orthorhombic MgIr₂Sn₂ [Pmmn, #59] / r²SCAN / cell volume (Z = 2) 188.0 Å³
tetragonal Mg₁₀Os₄SiH₂₄ [I4/m, #87] / r²SCAN / cell volume (Z = 2) 714.5 Å³
HfZr2Bi3 [Cmcm] / r²SCAN / cell volume (Z = 4) 602.4 Å³
Li2O [Fm-3m] / PET-MAD-S 1.6 (machine-learned potential) / cell volume (12 atoms) 95.61 Å³
orthorhombic Ca₂YMoO₅N [Cmc2₁, #36] / r²SCAN / cell volume 576.4 Å³ / number of atoms in the cell 40 / volume per atom 14.41 Å³
tetragonal Tl₂BaTa₂O₇ [I4/mmm, #139] / r²SCAN+rVV10 / cell volume (Z = 2) 365.0 Å³
TaBiO5 [P4/n] / PBEsol / cell volume 194.0 Å³ / number of formula units Z 2
tetragonal Pd₄Hg₃Te₂ [P4̄m2, #115] / r²SCAN+rVV10 / cell volume 202.8 Å³ / number of formula units Z 1 / volume per atom 22.53 Å³
monoclinic K₃Nb₂AsSe₁₁ [Cc, #9] / HSE06+D3 / cell volume 1755 Å³ / number of formula units Z 4 / volume per atom 25.81 Å³
spinel GeSi₂N₄ / PBE / cell volume 503.4 Å³ / number of atoms in the cell 56
SrAlTaO5 [C2/c] / HSE06 / cell volume 425.6 Å³ / number of atoms in the cell 32
trigonal CaRhO₆Br [P312, #149] / AM05 / cell volume (Z = 1) 112.1 Å³ / volume per atom 12.45 Å³
trigonal Cs₂UCl₆ [P3̄m1, #164] / PBEsol / cell volume 287.8 Å³ / number of atoms in the cell 9
rhombohedral MgCd₄S₅ [R3m, #160] / MACE-MPA-0 (machine-learned potential) / cell volume (hexagonal axes) 769.7 Å³ / number of formula units Z 3
tetragonal SrRuO₃ [I4/mcm, #140] / MACE-MPA-0 (machine-learned potential) / cell volume (20 atoms) 251.0 Å³
Sc2InAl2N5 [R-3m] / PBEsol / cell volume (hexagonal axes) 308.7 Å³ / number of formula units Z 3
A-type Nd₂O₃ / SevenNet-0 (machine-learned potential) / cell volume (5 atoms) 78.41 Å³
trigonal CuGaP₂Se₆ [P3̄1c, #163] / rev-vdW-DF2 / cell volume 449.2 Å³ / number of formula units Z 2
tetragonal Tl₂TeCl₄Br₂ [I4/mmm, #139] / PBEsol / cell volume (Z = 2) 523.6 Å³
tetragonal Cu₂HgS₂ [P4̄m2, #115] / r²SCAN / cell volume 95.60 Å³ / number of atoms in the cell 5 / volume per atom 19.12 Å³
NaAg2Be2F7 [R32] / r²SCAN / cell volume (hexagonal axes) 445.0 Å³ / number of formula units Z 3 / volume per atom 12.36 Å³
hexagonal PtS₂ [P6₃mc, #186] / r²SCAN+D3(BJ) / cell volume (6 atoms) 115.0 Å³
CaCu5-type LaCu₅ [P6/mmm, #191] / PBE / cell volume 96.97 Å³ / number of formula units Z 1
rhombohedral AlGaP₂ [R3m, #160] / PET-OMat-S (machine-learned potential) / cell volume (hexagonal axes) 250.5 Å³ / number of formula units Z 3
rhombohedral MgY₄Zn₂Al [R3̄m, #166] / PBEsol / cell volume (hexagonal axes) 557.2 Å³ / number of formula units Z 3
triclinic ordered Ba₂SiSe₁.₅S₂.₅ [P1, #1] / r²SCAN+D3(BJ)-ATM / cell volume 390.4 Å³ / number of atoms in the cell 14
Ca3V17O20 [C2/m] / r²SCAN+U / cell volume (Z = 2) 844.8 Å³
LaSc17Ir6O36 [P1] / r²SCANh / cell volume 711.6 Å³ / number of formula units Z 1 / volume per atom 11.86 Å³
orthorhombic Ta₃WS₈ [Imm2, #44] / LDA / cell volume 414.5 Å³ / number of atoms in the cell 24 / volume per atom 17.27 Å³
tetragonal Co₂FeAl [P4/mmm, #123] / PBE / cell volume 46.84 Å³ / number of formula units Z 1
trigonal HgCd₂S₂Se [P3m1, #156] / MACE-MPA-0 (machine-learned potential) / cell volume 167.2 Å³ / number of atoms in the cell 6
tetragonal ZrAuGe₂ [P4/mmm, #123] / r²SCAN+rVV10 / cell volume (Z = 1) 70.68 Å³